First-principles data

| formula | space group | method | result |
|---|---|---|---|
| LiAlTe2 | P-3m1 | PET-OMAD-S (machine-learned potential) | lowest zone-centre optic mode frequency (negative when imaginary) 92.52 1/cm |
| C7H10CuO10 | P-1 | r²SCAN+rVV10 | splitting between the top valence band and the next same-spin band 0.39 eV; energy separation between the spin-up and spin-down valence-band maxima 0.26 eV |